Simulation summary

compound; space group; method; lowest Γ-point phonon frequency excluding acoustic modes (imaginary reported as negative) [cm^-1]
Na3AgI3Br; Pm-3m; vdW-DF-cx; 29.81